{"formula": "KSrVSe4 (potassium strontium vanadium selenide)", "sg": "P2_1/m, monoclinic", "xc": "r2SCAN", "r2SCAN band gap without spin-orbit coupling [eV]": 1.19}